| Formula | Space group | Case | Method | Remark | Result |
|---|---|---|---|---|---|
| La₈P₄Se₂S | No. 12 | uniaxial strain ε = -0.8% along [010] | hybrid DFT (HSE06) | - | density of states within about 0.4 eV of the Fermi level 0.421 states/eV per atom; energy relative to the unstrained cell 0.897 meV/atom; uniaxial stress, positive in tension -1.267 GPa |
| HfNbCSn | No. 164 | neutral Hf vacancy, supercell of 32 atoms | DFT (PBEsol) | - | density of states within about 0.4 eV of the Fermi level 0.374 states/eV per atom |
| monoclinic niobium ditelluride | - | - | SCAN+rVV10 | - | density of states within about 0.4 eV of the Fermi level 0.373 states/eV per atom |
| W₁₁Ru | No. 71 | - | SOGGA | - | density of states within about 0.4 eV of the Fermi level 0.660 states/eV per atom |
| SrMg2Y | P4/mmm | neutral Y-on-Sr antisite, 32-atom cell | DFT (r2SCAN) | - | density of states within about 0.4 eV of the Fermi level 0.899 states/eV per atom |
| ordered CdSn₂Se₂.₅Te₀.₅ | No. 156 | - | SCAN | - | density of states within about 0.4 eV of the Fermi level 0.084 states/eV per atom |
| YbSb₂O₄Br | No. 123 | - | DFT (PBEsol) | - | density of states within about 0.4 eV of the Fermi level 0.288 states/eV per atom |
| NiPdPb₂O₈ | No. 44 | - | TM | doubtful: the average over energy may be far from the value at the Fermi level itself, and can even change the other way | density of states within about 0.4 eV of the Fermi level 0.388 states/eV per atom |
| Cd₂N | No. 60 | - | DFT (PBEsol) | - | density of states within about 0.4 eV of the Fermi level 0.357 states/eV per atom |
| Ti3S4Se2 | P3m1 | P substituting for Se (site 2 of 2), 1 in 8 | HSE06+D3(BJ) | - | density of states within about 0.4 eV of the Fermi level 0.121 states/eV per atom |
| ordered Ba₀.₂₅Ca₀.₇₅Al₂ | No. 156 | - | DFT (PBEsol) | - | density of states within about 0.4 eV of the Fermi level 0.504 states/eV per atom |
| Pt₇Co | No. 139 | - | r2SCAN-L | not the ground state | density of states within about 0.4 eV of the Fermi level 1.174 states/eV per atom; largest spin moment on one atom 2.164 μB |
| hP16-tungsten triboride | - | - | mBEEF | - | density of states within about 0.4 eV of the Fermi level 0.080 states/eV per atom |
| MgYCu₂ | No. 225 | Pd-on-Cu substitution, doped with 3.12% palladium | hybrid DFT (HSE06) | - | density of states within about 0.4 eV of the Fermi level 0.570 states/eV per atom |
| Pd₆FeCoAg₄ | No. 139 | - | DFT (LDA) | not the ground state | density of states within about 0.4 eV of the Fermi level 0.707 states/eV per atom; spin polarisation near the Fermi level -44.66 %; largest spin moment on one atom 3.058 μB |
| Co₄AlB | No. 97 | FM configuration | SOGGA | - | density of states within about 0.4 eV of the Fermi level 1.149 states/eV per atom; spin polarisation near the Fermi level -51.50 %; largest spin moment on one atom 0.972 μB |
| Cu2HgGeSe2Te2 | C2 | As substituting for Te, 1 in 8 | hybrid DFT (HSE06) | - | density of states within about 0.4 eV of the Fermi level 0.239 states/eV per atom |
| ZrNbN2 | P-6 | - | DFT (r2SCAN) | - | density of states within about 0.4 eV of the Fermi level 0.409 states/eV per atom |
| Ta₂V₂Cr₇WMo₄ | No. 121 | - | DFT (PBEsol) | - | density of states within about 0.4 eV of the Fermi level 0.621 states/eV per atom |
| ordered Zr₀.₅Ti₀.₅Se₀.₅Te₁.₅ | No. 6 | - | rev-vdW-DF2 | - | density of states within about 0.4 eV of the Fermi level 0.446 states/eV per atom |
| La₂Pt₄CuSi₃ | No. 21 | - | N12-SX | - | density of states within about 0.4 eV of the Fermi level 0.357 states/eV per atom |
| Hf3TiGe2 | Fmm2 | - | hybrid DFT (HSE06) | - | density of states within about 0.4 eV of the Fermi level 0.348 states/eV per atom; highest zone-centre vibration of the computed cell 272.5 cm⁻¹; energy of mixing from Hf2Ge and Ti2Ge in the I4/mcm structure 27.76 meV/atom |
| TaPt₂Se₅Te | No. 8 | - | HSE06+D3(BJ) | - | density of states within about 0.4 eV of the Fermi level 0.179 states/eV per atom |
| ZnGaN₂ | No. 115 | - | DFT (PBEsol) | - | density of states within about 0.4 eV of the Fermi level 0.481 states/eV per atom; highest zone-centre vibration of the computed cell 632.8 cm⁻¹ |
| CoPt₁₂Rh₃ | No. 123 | - | SOGGA | - | density of states within about 0.4 eV of the Fermi level 1.504 states/eV per atom; spin polarisation near the Fermi level -8.57 %; largest spin moment on one atom 2.013 μB |
| Sc₆Ru₄FeCo | No. 51 | (2+2) SL | HISS | - | density of states within about 0.4 eV of the Fermi level 0.399 states/eV per atom; spin polarisation near the Fermi level -17.44 %; largest spin moment on one atom 3.034 μB |
| Cd2Ti4SiC | P2/m | 1 + 1 superlattice | WC | - | density of states within about 0.4 eV of the Fermi level 0.658 states/eV per atom |
| Ca₂Ni₄InSb₃ | No. 115 | neutral Ca vacancy, supercell of 30 atoms | hybrid DFT (HSE06) | - | density of states within about 0.4 eV of the Fermi level 0.405 states/eV per atom |
| FeB₂O₄ | No. 15 | - | DFT (PBEsol) | not the ground state | density of states within about 0.4 eV of the Fermi level 0.128 states/eV per atom; spin polarisation near the Fermi level -97.60 %; largest spin moment on one atom 3.509 μB |
| Cs₂MoBr₆ | No. 225 | - | optB88-vdW | - | density of states within about 0.4 eV of the Fermi level 0.430 states/eV per atom; spin polarisation near the Fermi level 99.59 %; largest spin moment on one atom 1.760 μB |
| KNa₂CrO₄ | No. 121 | - | DFT (r2SCAN) | doubtful | density of states within about 0.4 eV of the Fermi level 0.242 states/eV per atom |
| IrCuAl2 | Cmme | - | DFT (r2SCAN) | - | density of states within about 0.4 eV of the Fermi level 0.082 states/eV per atom |